Simulation summary

Within DFT-r2SCAN, Sc3RhAl2 [P4/mmm] is found to have a volume of the conventional unit cell (6 atoms) of 110.0 Å³ and a volume per atom of 18.34 Å³.
TaMoS4 [P-3m1] was studied in PBE+D3(BJ), where its volume of the conventional unit cell equals 216.6 Å³, its number of formula units Z equals 2 and its volume per atom equals 18.05 Å³.
1T-TaS2 was studied in r²SCAN+D3(BJ), where its volume of the conventional unit cell (3 atoms) equals 58.05 Å³.
SiO2 [Pnma] was studied in DFT-r2SCAN, where its volume of the conventional unit cell equals 101.0 Å³ and its number of atoms in the cell equals 12.
Within PBE0, cubic SiB6 is found to have a volume of the conventional unit cell (7 atoms) of 69.58 Å³.
Within DFT-PBEsol, In2Al2NAs3 [Amm2] is found to have a volume of the conventional unit cell (Z = 2) of 345.6 Å³.
rock-salt SnTe [Fm-3m] was studied in optB88-vdW, where its volume of the conventional unit cell equals 275.2 Å³ and its number of atoms in the cell equals 8.
ordered Sn0.5Ge1.5C [P3m1] was studied in DFT-r2SCAN, where its volume of the conventional unit cell equals 102.0 Å³ and its number of atoms in the cell equals 6.
Within DFT-r2SCAN, Mg2Ru5SnSi2 [P4/mbm] is found to have a volume of the conventional unit cell (Z = 2) of 305.4 Å³.
Within PET-OMat-S+D3(BJ) (machine-learned potential), HfSiO4 [Cmmm] is found to have a volume of the conventional unit cell of 122.3 Å³ and a number of formula units Z of 2.
Within DFT-PBE, Ba2SbVO6 [Pm] is found to have a volume of the conventional unit cell of 186.7 Å³ and a number of formula units Z of 1.
Within DFT-PBEsol, BeZnSe2 [Pmc21] is found to have a volume of the conventional unit cell of 156.2 Å³, a number of atoms in the cell of 8 and a volume per atom of 19.53 Å³.
Sc2Zr2Tl2C3 [R-3m] was studied in DFT-r2SCAN, where its volume of the conventional unit cell (hexagonal axes) equals 465.8 Å³ and its number of formula units Z equals 3.
Na2FeBr4 [Cmmm] was studied in SevenNet-0 (machine-learned potential), where its volume of the conventional unit cell equals 405.3 Å³ and its number of atoms in the cell equals 14.
Within r²SCAN+rVV10, K2As [R-3m] is found to have a volume of the conventional unit cell (hexagonal axes) of 592.2 Å³, a number of formula units Z of 6 and a volume per atom of 32.90 Å³.
Within BEEF-vdW, In5GaAsPSb4 [Cm] is found to have a volume of the conventional unit cell of 794.6 Å³, a number of atoms in the cell of 24 and a volume per atom of 33.11 Å³.
Ag5Bi4Se4S5 [I4/mmm] was studied in r²SCAN+rVV10, where its volume of the conventional unit cell (Z = 2) equals 814.0 Å³.
Within DFT-HSE06, Sc6CuAuAl4 [I4/mmm] is found to have a volume of the conventional unit cell of 457.0 Å³ and a number of atoms in the cell of 24.
Within r²SCAN+rVV10, RhReAs2Te2 [P-1] is found to have a volume of the conventional unit cell of 242.2 Å³ and a number of formula units Z of 2.
Within DFT-r2SCAN, CaNi4In [F-43m] is found to have a volume of the conventional unit cell of 339.8 Å³ and a number of atoms in the cell of 24.
Within DFT-PBE, TiTaPt2Si4 [P2/m] is found to have a volume of the conventional unit cell (8 atoms) of 122.1 Å³.
Within r²SCANh, ZnGeTe2 [I-42d] is found to have a volume of the conventional unit cell of 529.0 Å³ and a number of atoms in the cell of 16.
Within DFT-r2SCAN, CsPO3 [Pnma] is found to have a volume of the conventional unit cell (Z = 4) of 396.4 Å³ and a volume per atom of 19.82 Å³.
Within PET-OMat-S (machine-learned potential), FeCoPdNi [Pmmm] is found to have a volume of the conventional unit cell (4 atoms) of 49.20 Å³.
Within r²SCAN+D3(BJ), NbMo3S7Se [Cm] is found to have a volume of the conventional unit cell of 444.5 Å³ and a number of formula units Z of 2.
Within DFT-r2SCAN, Ti3RuPd4 [P4/mmm] is found to have a volume of the conventional unit cell of 120.2 Å³, a number of atoms in the cell of 8 and a volume per atom of 15.02 Å³.
TiFeH [Pmma] was studied in DFT-r2SCAN (remark: doubtful: the cells may be in different spin or electronic states, so their differences needn't come from the stated change), where its volume of the conventional unit cell (Z = 2) equals 55.44 Å³.
cubic double perovskite Sr2NiWO6 was studied in PET-OMat-S (machine-learned potential), where its volume of the conventional unit cell (40 atoms) equals 512.9 Å³.
Within DFT-PBEsol, WVSi2 [P-6m2] is found to have a volume of the conventional unit cell (4 atoms) of 55.24 Å³.
TlNpO3 [P4/mbm] was studied in r²SCAN+U, where its volume of the conventional unit cell (Z = 2) equals 163.6 Å³ and its volume per atom equals 16.36 Å³.
In4Ga3AlN8 [P-4] was studied in GFN1-xTB (tight binding), where its volume of the conventional unit cell equals 236.5 Å³ and its number of formula units Z equals 1.
NiTi2S4 [C2/m] was studied in DFT-r2SCAN, where its volume of the conventional unit cell (Z = 2) equals 227.8 Å³.